Crystal	Space group	System	Theory	Index of refraction n(λ → ∞) at the independent-particle level	IPA birefringence Δn(0) in the static limit
CuPt-ordered GaAlAs2	R3m	gap: HSE06, wavelength: 193, thickness: 500	r2SCAN with independent particles and HSE06's gap, at long wavelengths	3.03	0.010